Simulation summary

* LaPd2Ga3 (P6/mmm, hexagonal): r2SCAN plasma frequency 5.58 eV, rms Fermi velocity 7.56 ×10⁵ m/s, resistivity times mean free path 12.8 ×10⁻¹⁶ Ω m², lowest plasma frequency 4.88 eV, highest plasma frequency 5.90 eV, resistivity times mean free path along best axis 11.4 ×10⁻¹⁶ Ω m²
* Sc3Ru3Sn2Si (P-62m, hexagonal): r2SCAN nearest neighbours (Ru–Si) 2.43 Å, nearest neighbours (Sc–Si) 2.72 Å, nearest neighbours (Ru–Sn) 2.85 Å
* BaAg2SiSeS3 (P1): HSE06+SOC undoped Seebeck coefficient with scattering by density of states (900 K) -522 μV/K
* Al (Fm-3m, cubic), -3.6% uniaxial strain along [111], other dimensions held: LAK resistivity times mean free path, ρλ (in the basal plane) 5.242 10⁻¹⁶ Ω m², resistivity times mean free path, ρλ (along c) 5.811 10⁻¹⁶ Ω m²
* Hf3Zn2 (P4/mmm): r2SCAN states at Fermi level with spin-orbit coupling 0.50 per eV per atom, cohesive energy with spin-orbit coupling 4.39 eV/atom
* KNaTeF6 (P312, trigonal): r2SCAN electrons per atom (filled shells, K 3p) 6.0, band centre from the valence band top (filled shells, K 3p) -11.29 eV, electrons per atom (filled shells, Te 5s) 1.8, band centre from the valence band top (filled shells, Te 5s) -7.88 eV, electrons per atom (filled shells, Te 5p) 1.4, band centre from the valence band top (filled shells, Te 5p) -5.84 eV
* Zr5Al13Ge2 (C2/m, monoclinic): r2SCAN volume 17 Å³ per atom
* Rh2CuGa (Fm-3m, cubic): r2SCAN states at the Fermi level 0.80 per eV per atom
* Sc2InS (R-3m, rhombohedral): r2SCAN product of λ and the phonons' mean square energy 144.4 meV², logarithmic mean energy of the phonons that couple in r2SCAN, with any correction for spin-orbit coupling 14.3 meV
* Rb2HgBe2Br6 (P-1, triclinic): r2SCAN+rVV10 field gradient Vzz (Rb) 2.17 ×10²¹ V/m², field gradient's asymmetry (Rb) 0.31, quadrupole coupling size (Rb) 7.01 MHz, highest NQR line (Rb) 3.56 MHz, field gradient Vzz (Be) -0.29 ×10²¹ V/m², field gradient's asymmetry (Be) 0.98
* Ag2Hf(PO4)2 (P-3, trigonal): r2SCAN electron density of states mass 0.61 m_e, effective density of conduction states at 300 K 1.2e+19 per cm³, distance to the next conduction band 1.55 eV, hole mass 4.8 m_e, hole density of states mass 16 m_e, effective density of valence states at 300 K 1.6e+21 per cm³
* cyanospinel K2Zn(CN)4: BEEF-vdW lattice constant a 12.741 Å [expt.: a = 12.54 Å (spinel)]